* Pt₂Au₃ [R3̄m], +2% biaxial strain in the (0001) plane: PBEsol (remark: doubtful) energy relative to the unstrained structure 10.90 meV atom⁻¹
* C₆H₁₆Cl₄N₂Pb [P2₁/c]: r2SCAN+rVV10 elastic constant C44 6.7 GPa, elastic constant C55 6.7 GPa, elastic constant C66 4.0 GPa, elastic constant C15 1.8 GPa, elastic constant C25 -1.7 GPa, elastic constant C35 -3.8 GPa
* Zr2IrZn [P21/m]: r2SCAN (remark: metallic, and in good metals electrons carry most of the heat) B/G 2.52, longitudinal sound velocity vL 4.62 km s⁻¹, transverse wave speed cT 2.35 km s⁻¹, Debye-averaged speed of sound 2.64 km s⁻¹, ΘD 296 K, lower limit of lattice thermal conductivity 0.74 W m⁻¹ K⁻¹
* Mg₃MnTe₄ [P4̄m2]: r2SCAN+rVV10 dNN(Mn–Te) 2.73 Å, dNN(Mg–Te) 2.78 Å
* Ca₃Ga₂Ge₂SiO₁₂ [I4₁/acd]: HSE06 magnetic moment per atom 0.00 μB/atom
* Mg₂CuAu₄ [I4/mmm]: r2SCAN ΔEf -0.34 eV/atom
* NaSmTe₂ [R3̄m]: r2SCAN and r2SCAN+rVV10 clamped-ion dielectric permittivity ε(∞) 6.83, ionic permittivity 8.00, refractive index n 2.61, optical birefringence 0.370, normal-incidence reflectance below the band gap 0.199, electronic contribution to the polarizability 20.2 Å³ per formula unit
* Bi2MgO4 [C2/m], Bi vacancy, in the growth that favours it most: r2SCAN with HSE06 band edges formation energy in the +3 charge state with the Fermi level at the valence band maximum 2.27 eV, formation energy in the +2 charge state with the Fermi level at the valence band maximum 2.35 eV, formation energy in the +1 charge state with the Fermi level at the valence band maximum 2.97 eV, formation energy in the 0 charge state with the Fermi level at the valence band maximum 3.81 eV, formation energy in the -1 charge state with the Fermi level at the valence band maximum 4.74 eV, formation energy in the -2 charge state with the Fermi level at the valence band maximum 5.82 eV
* CaSeO₃ [P2₁/c]: r2SCAN electron m* at 3° relative to the a–b plane normal 0.97 m0, effective mass mn* for electrons 3° away from the a axis 1.3 m0, electron effective mass along the b axis 5.4 m0
* TiTa4Nb [P-3m1]: r2SCAN compression modulus 175 GPa
* V3W3B4 [Amm2]: r2SCAN Drude plasma energy ħΩ_p 4.12 eV, Fermi velocity vF (rms) 3.72 ×10⁵ m/s, λ × ρ0 12.2 ×10⁻¹⁶ Ω m², minimum plasma frequency 3.47 eV, plasma frequency along the direction where it is highest 4.42 eV, ρλ along the most favorable axis 11.2 ×10⁻¹⁶ Ω m²
* SrSi [Immm]: r2SCAN ρλ figure of merit along the worst transport axis 150 ×10⁻¹⁶ Ω m², transport spin polarization Pt -11 %
* BaPt₂Al₂ [P2₁/c]: r2SCAN per-atom electron population of the occupied Ba(5p) states 6.0, band center ε_5p − EF of occupied Ba states -13.72 eV, per-atom electron population of the occupied Pt(5d) states 9.1, band center ε_5d − EF of occupied Pt states -3.71 eV, per-atom electron population of the occupied Al(3p) states 2.3, band center ε_3p − EF of occupied Al states -3.09 eV
* Ca2RhPtN [P4/mmm]: r2SCAN average atomic basin volume of calcium from Bader analysis 12.7 Å3, average atomic basin volume of rhodium from Bader analysis 21.3 Å3, average atomic basin volume of platinum from Bader analysis 32.8 Å3, average atomic basin volume of nitrogen from Bader analysis 12.1 Å3
* Ti₂Ta₄W [P1̄]: r2SCAN ρλ figure of merit along the worst transport axis 10.5 ×10⁻¹⁶ Ω m²
* (100)-oriented ZrNbN surface [P4/nmm], 8.2 Å film: TM (remark: doubtful: it includes the strain energy of another functional's geometry) E_surf 2.66 J/m2